First-principles data

Formula & Space group & Case & Functional & Remark & Result \\
\hline
Ni12Al3Sn & P4/mmm & - & r²SCAN & - & density of states at the Fermi level with spin-orbit coupling 0.57 per eV per atom \\
Hf2TaNb3C6 & P-3m1 & neutral missing C atom (V_C) (next to 6 Nb), periodic cell with 48 atoms & vdW-DF3-opt2 & - & N(E) within ~0.4 eV of E_F 0.314 states/eV per atom \\
HgMg2ZnTe4 & Pmm2 & - & HSE06 & - & volume 32.8 A^3/atom \\
o-HfO2 & Pca21 & substitutional Sc impurity at the Hf site (Sc_Hf) & HSE06 & the host may rearrange around Sc_Hf(+1); shallow levels aren't counted & highest stable charge state 1 e \\
HoAsO4 & I41/amd & Ho interstitial (Ho_i), growth conditions most conducive to defect formation & r²SCAN with HSE06 band edges & - & formation energy (E_F = E_g/2) 4.53 eV \\
AgPt2S4 & P2/m & - & r²SCAN & - & G 32.2 GPa; Young modulus 86.4 GPa; Poisson ratio 0.34; ρ 7.63 g/cm3; bulk modulus 91.4 GPa; universal anisotropy index (5G_V/G_R + K_V/K_R − 6) 0.42 \\
VRh2Zn (011) surface & Pmmm & 2 Rh termination above VZn & r²SCAN & - & E_vac − E_F 4.61 eV \\
ScTiP2 & R-3m & under 5 GPa pressure & PBEsol & - & N(E) within ~0.2 eV of E_F 0.475 states/eV per atom; ⟨v_F⟩ 4.657 10⁵ m/s \\
SrCr3Ti4O12 & Im-3 & - & r²SCAN+U & - & volume 10.6 A^3/atom \\
BaAgCmSe3 & Cmcm & - & r²SCAN+rVV10 & - & average Bader volume of Ag 20.2 Å^3; average Bader volume of Ba 27.0 Å^3; mean Bader volume per curium atom 20.2 Å^3; average Bader volume of Se 32.2 Å^3 \\
VRh2Be & Fm-3m & double counting: fixed, bands: pbesol, kelvin: 600 & PBEsol+DMFT at 600 K with a fixed double counting & - & percentage of magnetic-ion-derived states at the poorer edge of the DMFT gap E_g, reported as 0 if E_g is zero or set by a wide band 0.00 % \\
CaMnB4 & Cmmm & - & r²SCAN & - & R(450 nm) 44 %; R(550 nm) 50 %; R(633 nm) 49 %; R(650 nm) 48 % \\
Sr2H3I & P-3m1 & conduction electrons & HSE06 + spin-orbit coupling & - & Seebeck coefficient α for a doping density of 1e+18/cm³ at 900 K -776 μV/K; Seebeck coefficient α for a doping density of 1e+19/cm³ at 900 K -577 μV/K; Seebeck coefficient α for a doping density of 1e+20/cm³ at 900 K -380 μV/K; Seebeck coefficient α for a doping density of 1e+21/cm³ at 900 K -188 μV/K \\
RhPdCuIn & F-43m & - & r²SCAN & - & ω_p 5.23 eV; rms electron group velocity at E_F 9.01 ×10⁵ m/s; ρ_0 × λ 16.1 ×10⁻¹⁶ Ω m² \\
Fm-3m BaS(100) on P3121 Te(10-10) & - & - & r²SCAN+rVV10 with HSE06 band edges & - & valence band discontinuity ΔE_v (positive if higher in the film) -1.23 eV; conduction band discontinuity ΔE_c (positive if higher in the film) 1.42 eV \\
Ag2Ni(BO3)2 & C2/m & - & r²SCAN+U & - & computed energy gap 0.25 eV \\